Computed values

Formula  Space group  Case  Theory  Remark  Result  experiment
AgInSeS  #9  N_S defect  r2SCAN+rVV10 with HSE06 band edges  -  number of singly occupied orbitals in the 0 charge state 1; number of singly occupied orbitals in the -1 charge state 0.00  -
La5Zn2Si  #140  -  DFT (r2SCAN)  -  calculated Eg 0.00 eV  -
Hf3Si2 on In2AsP(110)  -  -  DFT (r2SCAN)  -  specific interface energy γi 0.516 J/m²  -
Cu3Si  Pmmn  (010) surface, ending in half a plane of CuSi over 2 Cu  DFT (r2SCAN)  -  outward relaxation of surface Si atoms relative to the slab center -0.22 Å; outward relaxation of surface Cu atoms relative to the slab center -0.17 Å  -
Nb8Co  #139  -  DFT (r2SCAN)  -  mean atomic volume 17.2 Å³ per atom  -
BaCo(SO4)2  #2  -  r2SCAN+U shifted to the HSE06 gap  -  refractive index at 589 nm in a direction 25° from the a axis 1.64; real part of the refractive index at 589 nm with the electric field 43° off the b axis 1.65; n at 589 nm along the indicatrix axis 22° from the crystallographic c axis 1.67  -
Cu2CdI4  #111  -  DFT-PBEsol  -  lowest zone-center optical phonon frequency (negative if imaginary) 42.48 cm⁻¹  -
HfPdAl  #189  -  DFT (r2SCAN)  -  zz component of the Hf electric-field-gradient tensor in its principal axis system 9.23 ×10²¹ V/m²; EFG asymmetry (Hf) 0.38; Hf quadrupolar coupling magnitude 752 MHz; highest NQR transition frequency for Hf 159 MHz; zz component of the Al electric-field-gradient tensor in its principal axis system 0.92 ×10²¹ V/m²; EFG asymmetry (Al) 0.54  -
PdV2Te6  #12  -  r2SCAN+rVV10  -  N_4d(EF) of Pd in states/(eV·Pd atom) 0.088; N_3d(EF) of V in states/(eV·V atom) 1.72; N_5s(EF) of Te in states/(eV·Te atom) 0.010; N_5p(EF) of Te in states/(eV·Te atom) 0.33  -
CdSnBi2  Fm-3m  -  PBEsol+D3  -  calculated Eg 0.00 eV  -
CrTi4S8  C2/m  -  DFT (r2SCAN)  -  bulk modulus K 60 GPa  -
rhombohedral perovskite PrAlO3  -  -  HSE06+D3  -  heat of formation -3.52 eV/atom  -
K2Zn2ScInCl12  #5  -  DFT-PBEsol  -  ΔH_mix relative to KZnInCl6 (P312) and KZnScCl6 (P312) -0.045 meV atom⁻¹  -
SrSnO3/KTa0.25Nb0.75O3 heterostructure (substrate: KTa0.25Nb0.75O3(001))  -  -  a dielectric-dependent hybrid+SOC  -  valence-band offset (SrSnO3 minus KTa0.25Nb0.75O3) -0.615 eV; calculated band gap of SrSnO3 4.503 eV; calculated band gap of KTa0.25Nb0.75O3 3.019 eV  -
Sc6HfAl  #123  -  DFT (r2SCAN)  -  interstitial electron count per f.u. 0.48  -
K2TeS4  #12  -  hybrid DFT (HSE06)  -  calculated Eg 2.41 eV  -
MgHgTe2  #122  Li_Hg defect  r2SCAN+rVV10 with HSE06 band edges  further charges may be stable  acceptor ionization energy (0/1-) 0.08 eV; (0/1-) level's depth below the conduction band minimum 1.56 eV  -
B1 CdSe  -  -1.2% biaxial strain in the (110) plane  AM05  -  calculated Eg 0.00 eV  unstrained CdSe (hexagonal, P63mc): band gap 1.75 eV
(100)-oriented YAlGeO5 surface  #55  2 O termination above Ge, 2 O, Y and Al2O2, from the bulk band edges  DFT (r2SCAN)  -  surface ionisation energy 8.00 eV  -
K3Ac2InS6  #12  -  r2SCAN+rVV10  -  heat of formation -1.79 eV/atom  -
Fr2Np(AsO4)2  #141  -  r2SCAN+U  -  spontaneous magnetization 0.14 T  -
In3AlSe6  #146  -1.5% biaxial strain in the (0001) plane  DFT (r2SCAN)  -  lowest zone-center optical phonon frequency (negative if imaginary) 52.69 cm⁻¹  -
LaRuSi3  #107  -  DFT (r2SCAN)  -  mean atomic volume 18.1 Å³ per atom  -
SrAu2Sn  #194  -  DFT (r2SCAN)  -  450 nm reflectance 43 %; 550 nm reflectance 57 %; 633 nm reflectance 67 %; 650 nm reflectance 68 %  -